Crystal & Space group & Method & Result \\
\hline
Fm-3m PbSe(110) with a Pnma GeSe(100) overlayer, lattice match 3 & - & r2SCAN+rVV10 & work of separation (WoS) 0.474 J m-2; shortest distance across the interface 2.96 angstrom; interface dipole potential step ΔV 0.193 eV \\
monoclinic Ca$_3$AsF$_3$ & P2$_1$/m, No. 11 & SevenNet-0 (machine-learned potential) & lowest ω$_{opt}$(Γ) (< 0 if imaginary) -65.85 cm⁻¹ \\
cubic intermetallic FeNiRhZn & F-43m, No. 216 & r2SCAN & formation energy per atom -0.3 eV/atom \\
tetragonal ordered Sn$_{0.1}$Ge$_{0.9}$ & I-4m2, No. 119 & r2SCAN+rVV10 & cell volume per atom 24 Å^3/atom \\